r2SCAN run on Mo5Ge3C [P6_3/mcm] finished: absorption cross section per unit volume of a small sphere in water from 400 to 700 nm = 13 μm²/μm³, absorption cross section per unit volume of a small sphere in water from 700 to 1350 nm = 4.4 μm²/μm³
r2SCAN run on Ru5Hf2B4 [Pbam] finished: absorption cross section per unit volume of a small sphere in water from 400 to 700 nm = 7.6 μm²/μm³, absorption cross section per unit volume of a small sphere in water from 700 to 1350 nm = 3.2 μm²/μm³
r2SCAN run on Cu2Ba2AsP [P-6m2] finished: absorption cross section per unit volume of a small sphere in water from 400 to 700 nm = 13 μm²/μm³, absorption cross section per unit volume of a small sphere in water from 700 to 1350 nm = 1.2 μm²/μm³
r2SCAN run on Mg6RhBi2 [P-62m] finished: absorption cross section per unit volume of a small sphere in water from 400 to 700 nm = 17 μm²/μm³, absorption cross section per unit volume of a small sphere in water from 700 to 1350 nm = 7.4 μm²/μm³
r2SCAN run on Zn10MgCa [Pmmm] finished: absorption cross section per unit volume of a small sphere in water from 400 to 700 nm = 11 μm²/μm³, absorption cross section per unit volume of a small sphere in water from 700 to 1350 nm = 3.7 μm²/μm³
r²SCAN+rVV10 run on SnCa2P [Cmcm] finished: absorption cross section per unit volume of a small sphere in water from 400 to 700 nm = 20 μm²/μm³, absorption cross section per unit volume of a small sphere in water from 700 to 1350 nm = 9.0 μm²/μm³
r2SCAN run on Ta3CS3 [P2_1/m] finished: absorption cross section per unit volume of a small sphere in water from 400 to 700 nm = 16 μm²/μm³, absorption cross section per unit volume of a small sphere in water from 700 to 1350 nm = 5.1 μm²/μm³
r2SCAN run on Sn2Pt3Rh [Pmc2_1] finished: absorption cross section per unit volume of a small sphere in water from 400 to 700 nm = 16 μm²/μm³, absorption cross section per unit volume of a small sphere in water from 700 to 1350 nm = 4.1 μm²/μm³